Computed values

- film of hexagonal Mo$_2$GaC (10$\bar{1}$2) on cubic LaTe (100): r²SCAN+rVV10 ideal work of separation 2.01 J m-2, shortest interatomic distance across the interface 2.63 Å, contact potential difference Φ(Mo$_2$GaC) − Φ(LaTe) 1.24 eV
- Ho$_6$BiO$_{12}$ [R$\bar{3}$]: hybrid DFT (HSE06) (remark: 4f levels left out) calculated single-spin-channel band gap 3.88 eV